Calculated properties

Compound	Symmetry	System	Functional	Remark	Result
O6 Pu1 U2	Immm	-	r²SCAN+U	-	hole mass (along b) 3.2 m_e; hole mass (along c) 6.0 m_e; hole mass (along a) 9.9 m_e
C2H4K2N2O5	P21/c	K vacancy, site 4e at 0.19 0.74 0.22	hybrid DFT (HSE06)	further charges may be stable	transition level above valence band (0/-1) 0.66 eV; transition level below conduction band (0/-1) 3.85 eV
Mn1 Ni5	P4/mmm	-	DFT (r2SCAN)	-	volume 10.9 Å³ per atom
Al3 Cu1 Se5	P1	mobile holes (h⁺)	r²SCAN with spin–orbit coupling	-	Seebeck coefficient at 300 K (doping 1e+18 per cm³) 626 μV/K; Seebeck coefficient at 300 K (doping 1e+19 per cm³) 429 μV/K; Seebeck coefficient at 300 K (doping 1e+20 per cm³) 245 μV/K; Seebeck coefficient at 300 K (doping 1e+21 per cm³) 111 μV/K
Au1 Ba1 La1 Si3	Fmmm	-	DFT (r2SCAN)	-	volume 24.1 Å³ per atom
Ge3 Si1 Te5	P2₁/c	-	DFT (r2SCAN)	-	theoretical band gap 0.27 eV
Cu2 In1 Ir1	P4/mmm	-	DFT (r2SCAN)	-	resistivity times mean free path along worst axis 25.1 ×10⁻¹⁶ Ω m²
Cr1 Ge1 O1 S1	R3m	-	r²SCAN+rVV10	-	mean Bader basin volume (Cr) 9.0 Å³; mean Bader basin volume (Ge) 19.8 Å³; mean Bader basin volume (O) 11.9 Å³; mean Bader basin volume (S) 19.6 Å³
C₁₂H₂₂Cl₂CoN₂O₁₂	P1̄	-	r²SCAN+U+rVV10	-	electrons per atom (filled shells, C 2p) 2.6; band centre from the valence band top (filled shells, C 2p) -5.62 eV; electrons per atom (filled shells, O 2p) 4.9; band centre from the valence band top (filled shells, O 2p) -4.09 eV; electrons per atom (filled shells, Cl 3p) 5.0; band centre from the valence band top (filled shells, Cl 3p) -3.45 eV
Ba1 F8 Pm2	C2/m	-	DFT (r2SCAN)	-	electron density of states mass 1.1 m_e; effective density of conduction states at 300 K 2.9e+19 per cm³; distance to the next conduction band 0.50 eV; hole mass 11 m_e; hole density of states mass 11 m_e; effective density of valence states at 300 K 8.8e+20 per cm³
Co1 P1 Zr1	Pnma	-	DFT (r2SCAN)	-	mean Bader charge (Zr) 1.58 e; mean Bader charge (Co) -0.24 e; mean Bader charge (P) -1.34 e
In1 Mn8 Ti3	Cm	-	DFT (r2SCAN)	-	states at the Fermi level 0.60 per eV per atom
LaAu2Bi	P63/mmc	-	r²SCAN+rVV10	-	bulk modulus 85 GPa
In3 Ir2 Y3	P6̄2m	-	PBEsol with spin–orbit coupling	-	electron phonon coupling lambda 0.57; three lowest branches share of lambda 33 %; superconducting temperature 1.2 K; superconducting temperature anisotropic 1.4 K; superconducting temperature by McMillan's formula 1.4 K; superconducting temperature by Allen and Dynes formula 1.4 K
ScNiB2	Pnma	-	DFT (r2SCAN)	-	permittivity at 633 nm (ε1) -7.9; permittivity at 633 nm (ε2) 19
Al1 Hg1 I1 Te1	P3m1	-	r²SCAN+rVV10	-	exfoliation energy 18.2 meV/Å²; exfoliation energy 67 meV/atom; layer step in vacuum level 1.03 eV; layer thickness between outermost nuclei 6.67 Å